{"compound": "bandylite (Cu[B(OH)₄]Cl)", "method": "r2SCAN", "unit cell volume (Z = 2) [Å³]": 213.2}